In the lab, W3Gd2O12 (C2/c) shows a density of 7470 kg/m³ and a formation enthalpy of -4607 kJ/mol (298 K). We ran r²SCAN on monoclinic W₃Gd₂O₁₂ and found that its energy above the hull (EAH) is 0.0 meV atom⁻¹, its atomization energy per atom is 6.72 eV per atom, its density ρ is 7.44 g/cm3 and its heat of formation with spin-orbit effects included is -2.826 eV per atom.